First-principles data

## trigonal LaMgCuP2 (P3m1)
r2SCAN results
compression modulus: 80 GPa

## monoclinic CrAu8Ga2 (C2/m)
r2SCAN results
magnetization: 0.25 T
spin polarization at E_F: 16 %

## cubic K4U3NpO12 (Im-3m)
r²SCAN+U results
volume: 16 Å3/atom

## monoclinic Ag2PdCr2S6 (C2/m)
r2SCAN results
compression modulus: 44 GPa

## tetragonal Au4InSn2Bi (I4/mmm)
r2SCAN results
V_zz(Bi): 12.2 ×10²¹ V/m²
bismuth electric field gradient (EFG) asymmetry parameter: 0.00
Bi NQCC (absolute value): 125 MHz
maximum bismuth nuclear quadrupole resonance (NQR) frequency: 20.8 MHz

## rhombohedral Mg3Ni8In (R3m)
r2SCAN results
free-carrier plasma frequency: 3.96 eV
√⟨v_F²⟩: 3.01 ×10⁵ m/s
ρλ: 10.6 ×10⁻¹⁶ Ω m²
minimum unscreened plasma frequency: 3.83 eV
highest plasma frequency ω_p in any direction: 4.03 eV
ρλ product along the best axis: 10.4 ×10⁻¹⁶ Ω m²

## TiV (P4/nmm), (001) surface, 6.4 Å film
LDA results
remark: doubtful: it includes the strain energy of another functional's geometry
specific surface energy: 1.6 J m⁻²

## YMn2H6 (F-43m)
r2SCAN results
volume: 8 Å3/atom

## monoclinic KGdSiTe4 (P2_1)
r²SCAN+rVV10 results
Gd NQCC (absolute value): 185 MHz
maximum gadolinium nuclear quadrupole resonance (NQR) frequency: 94.8 MHz
V_zz(Si): 0.45 ×10²¹ V/m²
silicon electric field gradient (EFG) asymmetry parameter: 0.98

## monoclinic C10H13N5OS (C2)
r²SCAN+rVV10 results
S NQCC (absolute value): 37.6 MHz
maximum sulfur nuclear quadrupole resonance (NQR) frequency: 19.4 MHz

## Sc4Ni2Cu3 (P-3m1)
r2SCAN results
bare conduction-electron plasma energy E_p: 3.65 eV
smallest principal value of unscreened ħω_p: 3.29 eV
ħω of the lowest plasmon: 12.95 eV
−ε_1/ε_2 at 633 nm: 0.40
percentage of solar radiation absorbed by an opaque slab: 38 %
daylight transmittance of a 10 nm film: 37 %

## YSeCl (Pmmn)
MS1 results
remark: doubtful: it includes the strain energy of another functional's geometry
formation enthalpy: -2.2 eV atom⁻¹

## tetragonal silver gallium ditelluride (P-4m2), at a temperature of 300 K
r²SCAN+rVV10 results
frequency ω at which the normalized cumulative κ_L reaches 50%: 34 cm-1
frequency ω at which the normalized cumulative κ_L reaches 90%: 77 cm-1

## orthorhombic scandium tungstate (Pbcn), W-site Nb, Wyckoff 8d, x = 0.14, y = 0.4, z = 0.38
DD-RSH-CAM results
remark: further charges may be stable
trap level E_t − E_v (+2/-1): 3.09 eV
trap depth E_c − E_t (+2/-1): 5.17 eV

## amorphous Si42N35H23 at 2.465 g/cm³
r²SCAN+rVV10 results
remark: a learned potential made the glass
elastic modulus (E): 145.124 GPa
avg. bond length: 1.849 angstrom
energy of formation ΔE_f: -0.598 eV atom⁻¹
pressure (p): 1.024 GPa

## tetragonal NbV2Pt9 (P4/mmm)
r2SCAN results
mean Nb Bader volume: 11.4 Å^3
mean V Bader volume: 9.4 Å^3
mean Pt Bader volume: 16.9 Å^3